Calculated properties

Q: What does r2SCAN give for tetragonal CaS₂Y (No. 141)?
A: The cell volume is 348.8 Å³ and the number of atoms in the cell is 16.

Task: estimate the r2SCAN result for tetragonal Al₂CoRh (No. 123).
Answer: cell volume 49.21 Å³ and number of atoms in the cell 4

Q: What does PBEsol give for Al4PAsSb2 (Cm)?
A: The cell volume (16 atoms) is 403.3 Å³.

Q: What does PBEsol give for orthorhombic Cd₄S₄SeZn (No. 44)?
A: The cell volume is 482.8 Å³, the number of formula units Z is 2 and the volume per atom is 24.14 Å³.

Q: What does r2SCAN give for orthorhombic CuO₅RhSr₂ (No. 36)?
A: The cell volume (Z = 4) is 465.1 Å³ and the volume per atom is 12.92 Å³.

Task: estimate the r2SCAN result for tetragonal CuLa₅Zn₄ (No. 123).
Answer: cell volume (10 atoms) 259.9 Å³ and volume per atom 25.99 Å³

Q: What does r2SCAN+rVV10 give for InSnCl3 (R-3)?
A: The cell volume (hexagonal axes) is 909.0 Å³, the number of atoms in the cell is 30 and the volume per atom is 30.30 Å³.

Q: What does r2SCAN+rVV10 give for In2(C2O4)(SeO3)2·4H2O (P-1)?
A: The cell volume is 294.6 Å³, the number of atoms in the cell is 28 and the volume per atom is 10.52 Å³.

Q: What does PET-OMat-S+D3(BJ) (machine-learned potential) give for LuScB2S6 (R-3)?
A: The cell volume (hexagonal axes) is 587.0 Å³, the number of atoms in the cell is 30 and the volume per atom is 19.57 Å³.

Q: What does rSCAN give for ZnRhCo2C (P4/mmm) (remark: doubtful)?
A: The cell volume (5 atoms) is 56.14 Å³.

Q: What does PBE give for trigonal CHfMo₅N₅ (No. 156)?
A: The cell volume is 125.4 Å³, the number of formula units Z is 1 and the volume per atom is 10.45 Å³.

Q: What does PBEsol give for rhombohedral As₄La₅Sb (No. 166)?
A: The cell volume (hexagonal axes) is 883.8 Å³ and the number of formula units Z is 3.

Q: What does PET-OMat-S (machine-learned potential) give for W2Ir3Co3 (Pm)?
A: The cell volume is 106.5 Å³ and the number of atoms in the cell is 8.

Q: What does r2SCAN give for InAlBSb3 (Imm2)?
A: The cell volume is 326.1 Å³, the number of atoms in the cell is 12 and the volume per atom is 27.17 Å³.

Task: estimate the r2SCAN result for Y3Rh3In2Sn (Amm2).
Answer: cell volume (Z = 2) 379.6 Å³

Task: estimate the r2SCAN result for monoclinic barium selenite (No. 11).
Answer: cell volume (Z = 2) 174.9 Å³ and volume per atom 17.49 Å³

Q: What does EAM (force field) give for trigonal Mo₃Ta₄W₂ (No. 164)?
A: The cell volume (9 atoms) is 149.9 Å³ and the volume per atom is 16.65 Å³.

Q: What does PBEsol give for LiMg4As3 (P-6m2)?
A: The cell volume (8 atoms) is 170.3 Å³.

Task: estimate the r2SCAN result for hexagonal Si₂TiW (No. 187).
Answer: cell volume 59.21 Å³ and number of formula units Z 1

Q: What does PBEsol give for trigonal GeSc₃Te₂ (No. 164)?
A: The cell volume (6 atoms) is 138.9 Å³ and the volume per atom is 23.15 Å³.

Q: What does EAM (force field) give for C15 TiCo2 (Fd-3m)?
A: The cell volume is 314.6 Å³, the number of atoms in the cell is 24 and the volume per atom is 13.11 Å³.

Q: What does r2SCAN give for triclinic Br₃CdI₃InTl (No. 1)?
A: The cell volume (9 atoms) is 345.5 Å³ and the volume per atom is 38.39 Å³.

Q: What does HSE06 give for rhombohedral BaGaLaO₆Tc (No. 146)?
A: The cell volume (hexagonal axes) is 1492 Å³ and the number of formula units Z is 12.

Task: estimate the r2SCAN result for orthorhombic Rh₅Sc₂Si (No. 55).
Answer: cell volume 231.8 Å³ and number of formula units Z 2

Task: estimate the r2SCAN result for Dy3SnC (Pm-3m).
Answer: cell volume (Z = 1) 115.5 Å³

Task: estimate the SCAN result for K2NiF4-type distrontium ruthenate.
Answer: cell volume (Z = 2) 190.7 Å³

Q: What does PBEsol give for trigonal SiSn (No. 156)?
A: The cell volume is 269.3 Å³ and the number of formula units Z is 5.

Task: estimate the HSE06 result for Ti2NiAl3 (R-3m).
Answer: cell volume (hexagonal axes, Z = 3) 264.0 Å³ and volume per atom 14.66 Å³

Q: What does r2SCAN give for monoclinic FrS₈Sc₅ (No. 12)?
A: The cell volume (Z = 2) is 653.5 Å³.

Task: estimate the LDA result for tetragonal thallium gallium telluride (No. 140).
Answer: cell volume (Z = 4) 462.8 Å³

Q: What does LDA give for monoclinic MoSe₄W (No. 11)?
A: The cell volume (12 atoms) is 241.7 Å³.

Q: What does PBE+U give for trigonal LiMn₃O₈Y (No. 156)?
A: The cell volume (Z = 1) is 144.3 Å³ and the volume per atom is 11.10 Å³.